MoZrSi(101) surface in Pnma, outermost layer ZrSi, subsurface Zr | DFT (r2SCAN) | work function 3.66 eV
1T-titanium diselenide(0001) surface | r2SCAN+D4 | work function 5.52 eV